Calculations on Hf5ZrSi3 (Amm2) with r²SCAN yield a cell volume of 342.2 Å³ and a number of formula units Z of 2.

With r²SCAN, we obtain for Li2AcPuF8 (I-4, tetragonal) a cell volume (Z = 2) of 335.0 Å³ and a volume per atom of 13.96 Å³.

Calculations on ZrSiC2 (P6_3mc, hexagonal) with PET-OMat-S (machine-learned potential) yield a cell volume of 108.8 Å³ and a number of formula units Z of 2.

With HSE06, we obtain for Heusler Pd2HfIn a cell volume of 281.4 Å³ and a number of formula units Z of 4.